Computed values

According to r²SCAN+rVV10, monoclinic PtSBr₂ in P2₁/m has a shortest bond length from Pt to its first coordination sphere of 2.289 Å and a maximum distance from Pt to its first-shell neighbors of 2.502 Å.

According to r²SCAN+rVV10, CdPSe3 on WSe2 has an areal binding energy of 14.88 meV/Å², an interlayer spacing of 3.541 Å and an interface dipole Δ of -0.005 eV.